| compound | symmetry | theory | remark | result |
|---|---|---|---|---|
| Mg5Ag4Zn | P4/mmm, #123 | DFT-PBEsol | - | unit cell volume 176.1 Å³; number of formula units Z 1 |
| Mn3Al | Fm-3m, #225 | DFT-PBE | not the ground state | volume of the unit cell 186.9 Å³; number of formula units Z 4 |